{"formula": "Ba2PmAg5S6", "sg": "C2/m", "xc": "HSE", "remark": "4f levels left out", "calculated E_g (direct) [eV]": 2.32}
{"formula": "orthorhombic GaIn3LiP3TeS", "sg": "Imm2, #44", "xc": "r²SCAN+rVV10, from the elastic constants", "longitudinal sound velocity v_l (polycrystalline average) [km/s]": 4.39, "polycrystalline shear wave velocity v_s [km/s]": 2.35, "θ_D from the elastic constants C_ij [K]": 265}
{"formula": "monoclinic NpMgSr2O6", "sg": "P21/c, #14", "xc": "r²SCAN+U", "avg. Bader vol. (Sr) [Å³]": 16.4, "avg. Bader vol. (Mg) [Å³]": 4.7, "avg. Bader vol. (Np) [Å³]": 13.5, "avg. Bader vol. (O) [Å³]": 14.2}
{"formula": "FrSrAsO4", "sg": "P21/m", "xc": "r²SCAN", "convex hull distance ΔE_hull [meV per atom]": 16, "density [g/cm³]": 5.20, "energy of formation including the spin-orbit interaction [eV atom⁻¹]": -2.223}
{"formula": "SnTe", "sg": "Pnma", "case": "(100) surface, ending in Sn over Te, from the bulk band edges", "xc": "r²SCAN+rVV10", "surface ionization potential [eV]": 4.31}
{"formula": "monoclinic Ag3SeS", "sg": "C2/m, #12", "xc": "r²SCAN", "Ag 4d partial density of states at the Fermi level per eV per Ag atom": 0.15, "Se 4p partial density of states at the Fermi level per eV per Se atom": 0.67, "S 3p partial density of states at the Fermi level per eV per S atom": 0.46}
{"formula": "rhombohedral Al3CoO6", "sg": "R3, #146", "xc": "r²SCAN+U shifted to the HSE06 gap", "photon energy hν at the 1 per micron onset of direct absorption [eV]": 4.82, "calculated onset–gap separation (E_onset − E_gap) [eV]": 0.06, "photon energy hν at the 10 per micron onset of direct absorption [eV]": 4.98, "direct-transition absorption coefficient α(589 nm) [per μm]": 0.00, "ideal PCE at 0.5 μm absorber thickness (direct transitions only) [%]": 0.0}
{"formula": "Fm-3m TmN(100) on R-3c Al2O3(0001)", "xc": "r²SCAN+rVV10", "work of interfacial separation [J/m^2]": 1.93, "shortest nearest-neighbor distance across the interface [angstrom]": 1.86, "interface dipole [eV]": 0.374}
{"formula": "tetragonal Ni4TaH4", "sg": "I4/m, #87", "xc": "GGA-PBEsol", "net magnetization [μB per atom]": 0.00}
{"formula": "rhombohedral Rb6TeO6", "sg": "R-3, #148", "xc": "r²SCAN", "elastic constant C11 [GPa]": 50.6, "elastic constant C12 [GPa]": 14.7, "elastic constant C13 [GPa]": 17.5, "elastic constant C33 [GPa]": 27.6, "elastic constant C44 [GPa]": 21.0, "elastic constant C14 [GPa]": 8.2}
{"formula": "trigonal NpNaSbO6", "sg": "P312, #149", "xc": "r²SCAN", "E_form [eV atom⁻¹]": -2.18}
{"formula": "tetragonal Sn4Pt3Sr2Ge", "sg": "P-4m2, #115", "xc": "r²SCAN", "reflectance at 450 nm [%]": 46, "reflectance at 550 nm [%]": 55, "reflectance at 633 nm [%]": 59, "reflectance at 650 nm [%]": 60}
{"formula": "TiZn5", "sg": "P2/m", "xc": "GGA-PBEsol", "density of states N(E) averaged over approximately E_F ± 0.4 eV [states/eV per atom]": 0.454, "ω_max(Γ) of the simulation cell [cm-1]": 271.8}
{"formula": "triclinic TiW3P6O24", "sg": "P1, #1", "xc": "r²SCAN+U", "average electron effective mass [m_e]": 7.10}
{"formula": "RuAl2", "sg": "Fddd", "case": "interstitial H, in the growth that favours it most", "xc": "r²SCAN with HSE06 band edges", "formation energy in the +1 charge state with the Fermi level at the valence band maximum [eV]": 1.47, "formation energy in the 0 charge state with the Fermi level at the valence band maximum [eV]": 2.04}
{"formula": "Zr5RhSb3", "sg": "P63/mcm", "case": "121Sb Mössbauer spectrum", "xc": "r²SCAN", "isomer shift at Sb nuclei (InSb standard) [mm/s]": 1.81, "Mössbauer quadrupole coupling of antimony [mm/s]": -2.40, "antimony electric field gradient (V_zz) [×10²¹ V/m²]": 5.47, "Sb-site field-gradient asymmetry parameter": 0.13}
{"formula": "trigonal NpErSrO6", "sg": "P-31c, #163", "xc": "r²SCAN shifted to the HSE06 gap", "long-wavelength limit of the optical refractive index n_∞": 1.99, "electronic contribution to the dielectric constant": 3.95, "n at 589 nm": 2.05, "birefringence in the long-wavelength limit": 0.148, "birefringence at a wavelength of 589 nm": 0.164, "constringence": 20}
{"formula": "triclinic Ti19O30", "sg": "P1, #1", "xc": "r²SCAN+U", "elastic constant C44 [GPa]": 79.0, "elastic constant C55 [GPa]": 74.6, "elastic constant C66 [GPa]": 63.0, "elastic constant C14 [GPa]": 5.8, "elastic constant C15 [GPa]": 2.2, "elastic constant C16 [GPa]": 8.9}
{"formula": "chalcostibite CuSbS2", "sg": "Pnma", "case": "Au substituting for Sb, 1 in 8", "xc": "r²SCAN", "remark": "doubtful", "substitution energy [eV]": 1.15}
{"formula": "ZrMnIr2", "sg": "P4/mmm", "xc": "r²SCAN", "bare intraband plasma frequency ħω_p [eV]": 4.41, "lowest plasmon energy [eV]": 13.97, "solar absorptance α_s (opaque) [%]": 45, "VLT (10 nm film) [%]": 15, "absorptive part ε_2 of the interband dielectric function averaged from 800 to 2500 nm": 24}
{"formula": "ZrS", "sg": "P4/nmm", "case": "+1.6% biaxial strain in the (110) plane, other dimensions held", "xc": "rSCAN", "calculated band gap E_g [eV]": 0.00, "experimental value": "unstrained ZrS (NaCl type, Fm-3m): band gap = 0 eV (a metal, no gap)"}
{"formula": "a-Al28.9Ca8.5Si7.1O34.4N21.1", "xc": "r²SCAN+rVV10", "remark": "a learned potential made the glass", "isochoric specific heat capacity from harmonic phonons at 500 K [J g⁻¹ K⁻¹]": 0.958, "isochoric specific heat capacity from harmonic phonons at 600 K [J g⁻¹ K⁻¹]": 1.01}
{"formula": "a-Si31.7Ge1.7O66.7", "xc": "r²SCAN+rVV10", "remark": "a learned potential made the glass; the cells have voids; this method failed its lab check; its conductivities tend to be low", "harmonic (Allen-Feldman) thermal conductivity at 600 K [W/(m·K)]": 1.09}
{"formula": "triclinic RbSbS2", "sg": "P-1, #2", "case": "holes", "xc": "r²SCAN + spin-orbit coupling", "maximum power factor divided by relaxation time at 300 K [×10¹⁰ W/(m K² s)]": 8.3, "maximum power factor divided by relaxation time at 600 K [×10¹⁰ W/(m K² s)]": 11, "maximum power factor divided by relaxation time at 900 K [×10¹⁰ W/(m K² s)]": 13}
{"formula": "Sc3TiTa3N8", "sg": "R-3m", "xc": "r²SCAN", "Ti quadrupolar coupling constant C_Q (absolute value) [MHz]": 6.44, "highest pure quadrupole resonance frequency of titanium [MHz]": 1.38, "tantalum electric field gradient (V_zz) [×10²¹ V/m²]": 5.72, "Ta-site field-gradient asymmetry parameter": 0.40, "Ta quadrupolar coupling constant C_Q (absolute value) [MHz]": 439, "highest pure quadrupole resonance frequency of tantalum [MHz]": 92.5}
{"formula": "ordered Sn₀.₅Ge₀.₅O₂", "sg": "Cmmm, orthorhombic", "case": "thulium atom occupying a tin lattice site", "xc": "r²SCAN with HSE06 band edges", "remark": "further charges may be stable", "spectral width of the emission at T = 300 K (e⁻ capture, initial q = 0) [eV]": 0.66}
{"formula": "orthorhombic Hg3CdSTe3", "sg": "Amm2, #38", "case": "+1.6% biaxial strain parallel to (001)", "xc": "HISS", "calculated band gap E_g [eV]": 0.42}
{"formula": "cubic AlZnYCa", "sg": "F-43m, #216", "xc": "r²SCAN", "K_0 [GPa]": 52}
{"formula": "polar orthorhombic HfO2", "sg": "Pca21, #29", "xc": "optB88-vdW", "calculated band gap E_g [eV]": 4.39, "experimental value": "HfO2 (monoclinic, P21/c): band gap = 5.7 eV"}
{"formula": "cubic Ga4Mn8TiTa3", "sg": "Pm-3m, #221", "xc": "r²SCAN", "remark": "doubtful", "volume per atom [Å3/atom]": 14.5}
{"formula": "orthorhombic AuAgF3", "sg": "Pmmn, #59", "xc": "r²SCAN", "closest Au–F contact distance [angstrom]": 2.00, "closest Ag–F contact distance [angstrom]": 2.45}
{"formula": "trigonal PtWTa2Se8", "sg": "P3m1, #156", "xc": "rVV10", "E_form [eV atom⁻¹]": -0.44}